{"formula": "Zn16S15", "sg": "I-43m, no. 217", "xc": "r2SCAN", "cell volume [Å³]": 1201, "number of atoms in the cell": 62}
{"formula": "VNbCN", "sg": "Pmm2", "xc": "LDA", "unit cell volume (Z = 2) [Å³]": 89.23}